Simulation summary

Calculations on BaF6MgSr (space group P-31c) with r²SCAN yield an electron effective mass in the ab plane of 0.57 m0 and an effective mass of electrons along the crystallographic c axis of 0.53 m0.

Calculations on FeKS2 (space group C2/c) with r²SCAN yield an effective mass mn* for electrons 4° away from the c axis of 2.2 m0, a me* at 4° from the (100) plane normal of 10 m0 and a conduction-band effective mass along b of 25 m0.

Calculations on C4H2F2N2O3 (space group P212121) with r2SCAN+rVV10 yield an electron effective mass along the a axis of 5.8 m0, a conduction-band effective mass along b of 16 m0 and an effective mass of electrons along the crystallographic c axis of 33 m0.

With r2SCAN+rVV10, we obtain for Ba5CaTe6 (space group C2/m) a conduction-band effective mass at 9° from the a axis of 0.38 m0, an electron effective mass at 9° from the normal to the ab plane of 0.39 m0 and a conduction-band effective mass along b of 0.40 m0.